Computed values

* Cu2InCrO4 (space group P-3m1): r2SCAN+U vibrational entropy S_vib at T = 50 K 16.8 J/(mol K), vibrational entropy S_vib at T = 100 K 50.4 J/(mol K), vibrational entropy S_vib at T = 200 K 116.8 J/(mol K), vibrational entropy S_vib at T = 298 K 172.8 J/(mol K), vibrational entropy S_vib at T = 600 K 293.6 J/(mol K), vibrational entropy S_vib at T = 1000 K 391.2 J/(mol K)
* ScNbO4 (space group C2/m): r2SCAN vibrational entropy S_vib at T = 50 K 4.8 J/(mol K), vibrational entropy S_vib at T = 100 K 22.2 J/(mol K), vibrational entropy S_vib at T = 200 K 67.2 J/(mol K), vibrational entropy S_vib at T = 298 K 107.4 J/(mol K), vibrational entropy S_vib at T = 600 K 196.2 J/(mol K), vibrational entropy S_vib at T = 1000 K 268.8 J/(mol K)
* Ta2MgO6 (space group #136): r2SCAN vibrational entropy S_vib at T = 50 K 13.5 J/(mol K), vibrational entropy S_vib at T = 100 K 41.4 J/(mol K), vibrational entropy S_vib at T = 200 K 107.1 J/(mol K), vibrational entropy S_vib at T = 298 K 166.5 J/(mol K), vibrational entropy S_vib at T = 600 K 298.8 J/(mol K), vibrational entropy S_vib at T = 1000 K 407.7 J/(mol K)
* Lu2Si2O7 (space group #96): r2SCAN vibrational entropy S_vib at T = 50 K 11 J/(mol K), vibrational entropy S_vib at T = 100 K 45 J/(mol K), vibrational entropy S_vib at T = 200 K 120 J/(mol K), vibrational entropy S_vib at T = 298 K 187 J/(mol K), vibrational entropy S_vib at T = 600 K 339 J/(mol K), vibrational entropy S_vib at T = 1000 K 468 J/(mol K)
* BeLa3SbS7 (space group #173): r2SCAN vibrational entropy S_vib at T = 50 K 46 J/(mol K), vibrational entropy S_vib at T = 100 K 133 J/(mol K), vibrational entropy S_vib at T = 200 K 282 J/(mol K), vibrational entropy S_vib at T = 298 K 388 J/(mol K), vibrational entropy S_vib at T = 600 K 587 J/(mol K), vibrational entropy S_vib at T = 1000 K 737 J/(mol K)
* Ca2BiAlO6 (space group P21/c): r2SCAN vibrational entropy S_vib at T = 50 K 9 J/(mol K), vibrational entropy S_vib at T = 100 K 40 J/(mol K), vibrational entropy S_vib at T = 200 K 119 J/(mol K), vibrational entropy S_vib at T = 298 K 189 J/(mol K), vibrational entropy S_vib at T = 600 K 341 J/(mol K), vibrational entropy S_vib at T = 1000 K 463 J/(mol K)
* BiCs3Se3 (space group #198): r2SCAN+rVV10 vibrational entropy S_vib at T = 50 K 100.8 J/(mol K), vibrational entropy S_vib at T = 100 K 194.6 J/(mol K), vibrational entropy S_vib at T = 200 K 306.6 J/(mol K), vibrational entropy S_vib at T = 298 K 374.5 J/(mol K), vibrational entropy S_vib at T = 600 K 495.6 J/(mol K), vibrational entropy S_vib at T = 1000 K 584.5 J/(mol K)
* Ta2BaO6 (space group #55): r2SCAN vibrational entropy S_vib at T = 50 K 19.8 J/(mol K), vibrational entropy S_vib at T = 100 K 59.4 J/(mol K), vibrational entropy S_vib at T = 200 K 136.8 J/(mol K), vibrational entropy S_vib at T = 298 K 199.8 J/(mol K), vibrational entropy S_vib at T = 600 K 335.7 J/(mol K), vibrational entropy S_vib at T = 1000 K 444.6 J/(mol K)
* Ca2PO4Cl (space group #57): r2SCAN vibrational entropy S_vib at T = 50 K 8.8 J/(mol K), vibrational entropy S_vib at T = 100 K 40.0 J/(mol K), vibrational entropy S_vib at T = 200 K 107.2 J/(mol K), vibrational entropy S_vib at T = 298 K 160.8 J/(mol K), vibrational entropy S_vib at T = 600 K 275.2 J/(mol K), vibrational entropy S_vib at T = 1000 K 370.4 J/(mol K)
* GeP2 (space group #55): r2SCAN+rVV10 vibrational entropy S_vib at T = 50 K 6.6 J/(mol K), vibrational entropy S_vib at T = 100 K 21.0 J/(mol K), vibrational entropy S_vib at T = 200 K 51.3 J/(mol K), vibrational entropy S_vib at T = 298 K 75.3 J/(mol K), vibrational entropy S_vib at T = 600 K 123.6 J/(mol K), vibrational entropy S_vib at T = 1000 K 161.1 J/(mol K)
* LaAsTe (space group Pnma): r2SCAN+rVV10 vibrational entropy S_vib at T = 50 K 16.5 J/(mol K), vibrational entropy S_vib at T = 100 K 48.9 J/(mol K), vibrational entropy S_vib at T = 200 K 93.9 J/(mol K), vibrational entropy S_vib at T = 298 K 122.7 J/(mol K), vibrational entropy S_vib at T = 600 K 174.0 J/(mol K), vibrational entropy S_vib at T = 1000 K 212.1 J/(mol K)
* ScY2Na3Se6 (space group #12): r2SCAN+rVV10 vibrational entropy S_vib at T = 50 K 43 J/(mol K), vibrational entropy S_vib at T = 100 K 149 J/(mol K), vibrational entropy S_vib at T = 200 K 319 J/(mol K), vibrational entropy S_vib at T = 298 K 431 J/(mol K), vibrational entropy S_vib at T = 600 K 635 J/(mol K), vibrational entropy S_vib at T = 1000 K 787 J/(mol K)
* B2 WMo (space group Pm-3m): r2SCAN vibrational entropy S_vib at T = 50 K 3.4 J/(mol K), vibrational entropy S_vib at T = 100 K 16.6 J/(mol K), vibrational entropy S_vib at T = 200 K 42.2 J/(mol K), vibrational entropy S_vib at T = 298 K 60.2 J/(mol K), vibrational entropy S_vib at T = 600 K 93.8 J/(mol K), vibrational entropy S_vib at T = 1000 K 119.0 J/(mol K)
* B2 PtSc: r2SCAN vibrational entropy S_vib at T = 50 K 20.4 J/(mol K), vibrational entropy S_vib at T = 100 K 41.2 J/(mol K), vibrational entropy S_vib at T = 200 K 70.0 J/(mol K), vibrational entropy S_vib at T = 298 K 88.6 J/(mol K), vibrational entropy S_vib at T = 600 K 122.8 J/(mol K), vibrational entropy S_vib at T = 1000 K 148.0 J/(mol K)
* V2CoS4 (space group #12): r2SCAN vibrational entropy S_vib at T = 50 K 9.1 J/(mol K), vibrational entropy S_vib at T = 100 K 41.3 J/(mol K), vibrational entropy S_vib at T = 200 K 116.2 J/(mol K), vibrational entropy S_vib at T = 298 K 175.0 J/(mol K), vibrational entropy S_vib at T = 600 K 289.1 J/(mol K), vibrational entropy S_vib at T = 1000 K 376.6 J/(mol K)
* MgPt3S6O24 (space group #146): r2SCAN vibrational entropy S_vib at T = 50 K 51 J/(mol K), vibrational entropy S_vib at T = 100 K 163 J/(mol K), vibrational entropy S_vib at T = 200 K 388 J/(mol K), vibrational entropy S_vib at T = 298 K 578 J/(mol K), vibrational entropy S_vib at T = 600 K 1027 J/(mol K), vibrational entropy S_vib at T = 1000 K 1418 J/(mol K)
* RbBS2 (space group #167): r2SCAN+rVV10 vibrational entropy S_vib at T = 50 K 25.2 J/(mol K), vibrational entropy S_vib at T = 100 K 55.2 J/(mol K), vibrational entropy S_vib at T = 200 K 97.6 J/(mol K), vibrational entropy S_vib at T = 298 K 127.2 J/(mol K), vibrational entropy S_vib at T = 600 K 188.0 J/(mol K), vibrational entropy S_vib at T = 1000 K 236.8 J/(mol K)
* TiMgLa2O6 (space group #14): r2SCAN vibrational entropy S_vib at T = 50 K 14 J/(mol K), vibrational entropy S_vib at T = 100 K 51 J/(mol K), vibrational entropy S_vib at T = 200 K 134 J/(mol K), vibrational entropy S_vib at T = 298 K 206 J/(mol K), vibrational entropy S_vib at T = 600 K 359 J/(mol K), vibrational entropy S_vib at T = 1000 K 481 J/(mol K)
* Ca2CdSb2 (space group Pnma): r2SCAN+rVV10 vibrational entropy S_vib at T = 50 K 33.5 J/(mol K), vibrational entropy S_vib at T = 100 K 86.5 J/(mol K), vibrational entropy S_vib at T = 200 K 161.0 J/(mol K), vibrational entropy S_vib at T = 298 K 208.0 J/(mol K), vibrational entropy S_vib at T = 600 K 294.0 J/(mol K), vibrational entropy S_vib at T = 1000 K 357.0 J/(mol K)
* MgCd2ZnSe4 (space group I-4): r2SCAN+rVV10 vibrational entropy S_vib at T = 50 K 51.2 J/(mol K), vibrational entropy S_vib at T = 100 K 124.0 J/(mol K), vibrational entropy S_vib at T = 200 K 234.4 J/(mol K), vibrational entropy S_vib at T = 298 K 308.0 J/(mol K), vibrational entropy S_vib at T = 600 K 443.2 J/(mol K), vibrational entropy S_vib at T = 1000 K 544.8 J/(mol K)
* α-Ga2O3: r2SCAN vibrational entropy S_vib at T = 50 K 2.5 J/(mol K), vibrational entropy S_vib at T = 100 K 15.0 J/(mol K), vibrational entropy S_vib at T = 200 K 49.5 J/(mol K), vibrational entropy S_vib at T = 298 K 82.0 J/(mol K), vibrational entropy S_vib at T = 600 K 155.5 J/(mol K), vibrational entropy S_vib at T = 1000 K 216.0 J/(mol K) [experimental value: Ga2O3 (C2/m): standard entropy = 84.78 J/(mol K) (298 K)]
* V3GeC (space group #63): r2SCAN vibrational entropy S_vib at T = 50 K 4.0 J/(mol K), vibrational entropy S_vib at T = 100 K 22.0 J/(mol K), vibrational entropy S_vib at T = 200 K 67.0 J/(mol K), vibrational entropy S_vib at T = 298 K 104.0 J/(mol K), vibrational entropy S_vib at T = 600 K 181.5 J/(mol K), vibrational entropy S_vib at T = 1000 K 243.0 J/(mol K)
* TlSbF4 (space group #14): r2SCAN vibrational entropy S_vib at T = 50 K 47.4 J/(mol K), vibrational entropy S_vib at T = 100 K 97.8 J/(mol K), vibrational entropy S_vib at T = 200 K 171.6 J/(mol K), vibrational entropy S_vib at T = 298 K 223.2 J/(mol K), vibrational entropy S_vib at T = 600 K 322.2 J/(mol K), vibrational entropy S_vib at T = 1000 K 397.2 J/(mol K)
* UB4O8 (space group C2/c): r2SCAN+U vibrational entropy S_vib at T = 50 K 8 J/(mol K), vibrational entropy S_vib at T = 100 K 27 J/(mol K), vibrational entropy S_vib at T = 200 K 81 J/(mol K), vibrational entropy S_vib at T = 298 K 135 J/(mol K), vibrational entropy S_vib at T = 600 K 289 J/(mol K), vibrational entropy S_vib at T = 1000 K 433 J/(mol K)